Computed values

With DFT (r2SCAN), we obtain for tetragonal GaIr2FeMn6 (space group I41md, #109) a mass per unit volume of 10.21 g/cm3, a decomposition energy (negative if stable) of 35 meV/atom, a cohesive energy of the solid of 4.41 eV atom⁻¹ and a DOS at EF of 0.53 per eV per atom.
Calculations on cubic potassium metaaluminate (space group Fd-3m, #227) with DFT (r2SCAN) yield a mass per unit volume of 2.56 g/cm3 and a decomposition energy (negative if stable) of 80 meV/atom.
Calculations on orthorhombic Pb4LiCs3 (space group Cmcm, #63) with DFT (PBE) yield a mass per unit volume of 5.20 g/cm3, a decomposition energy (negative if stable) of 21 meV/atom and a cohesive energy of the solid of 2.19 eV atom⁻¹.
With DFT (r2SCAN), we obtain for chalcopyrite InAuSe2 a mass per unit volume of 7.05 g/cm3, a decomposition energy (negative if stable) of 87 meV/atom, a cohesive energy of the solid of 3.10 eV atom⁻¹ and a DOS at EF of 0.01 per eV per atom.
Calculations on rhombohedral yttrium triformate (space group R3m, #160) with DFT (r2SCAN) yield a mass per unit volume of 3.03 g/cm3, a decomposition energy (negative if stable) of 123 meV/atom and a cohesive energy of the solid of 5.47 eV atom⁻¹.
With optB86b-vdW, we obtain for hexagonal HgCsSb (space group P63/mmc, #194) a mass per unit volume of 6.32 g/cm3, a decomposition energy (negative if stable) of -41 meV/atom and a DOS at EF of 0.04 per eV per atom.
With DFT (r2SCAN), we obtain for monoclinic AgTlK2F6 (space group P21/c, #14) a mass per unit volume of 4.88 g/cm3, a decomposition energy (negative if stable) of 22 meV/atom and a cohesive energy of the solid of 3.48 eV atom⁻¹.
With r2SCAN+rVV10, we obtain for hexagonal tantalum monochloride (space group P63, #173) (nonmagnetic calculation) a mass per unit volume of 6.77 g/cm3, a cohesive energy of the solid of 5.35 eV atom⁻¹ and a DOS at EF of 0.749 per eV per atom.
Calculations on monoclinic NaBSe2 (space group C2/m, #12) with DFT (r2SCAN) yield a mass per unit volume of 3.00 g/cm3 and a cohesive energy of the solid of 3.71 eV atom⁻¹.
With DFT (r2SCAN), we obtain for orthorhombic NiAcLaO4 (space group Cmc21, #36) a mass per unit volume of 7.80 g/cm3, a decomposition energy (negative if stable) of 325 meV/atom and a cohesive energy of the solid of 5.98 eV atom⁻¹.
Calculations on tetragonal MnCuTlSe2 (space group I-4m2, #119) with DFT (r2SCAN) yield a mass per unit volume of 6.98 g/cm3, a decomposition energy (negative if stable) of -16 meV/atom and a cohesive energy of the solid of 3.45 eV atom⁻¹.
Calculations on tetragonal Ti2CN (space group P4/nmm, #129) (m/n superlattice, m = 2, n = 2) with DFT (PBEsol) yield a mass per unit volume of 5.271 g/cm3, an average nearest-neighbour interatomic distance of 2.096 angstrom, a unit cell dimension a of 3.001 angstrom, a c-axis lattice parameter of 8.517 angstrom, a mean nearest-neighbour (NN) distance of carbon for a coordination number of 6 of 2.117 angstrom and a mean nearest-neighbour (NN) distance of nitrogen for a coordination number of 6 of 2.132 angstrom.
Calculations on rutile nickelous fluoride (space group P42/mnm, #136) with r2SCAN+U yield a mass per unit volume of 4.80 g/cm3 and a decomposition energy (negative if stable) of -665 meV/atom. Experiment gives NiF2 (P42/mnm) a density of 4.7 g/cm³ (298 K).
With DFT (PBE), we obtain for Fe2Hf3Ta2O13 (space group P1) a mass per unit volume of 7.44 g/cm3, a decomposition energy (negative if stable) of 77 meV/atom and a cohesive energy of the solid of 6.99 eV atom⁻¹.
With DFT (r2SCAN), we obtain for trigonal Ti3Ba3O8 (space group P-3m1, #164) a mass per unit volume of 5.22 g/cm3, a decomposition energy (negative if stable) of 71 meV/atom and a cohesive energy of the solid of 6.26 eV atom⁻¹.
With DFT (r2SCAN), we obtain for o-lithium tetrahydridoborate a mass per unit volume of 0.70 g/cm3, a decomposition energy (negative if stable) of -63 meV/atom and a cohesive energy of the solid of 3.23 eV atom⁻¹. In experiments on it, the density is 0.666 g/cm³.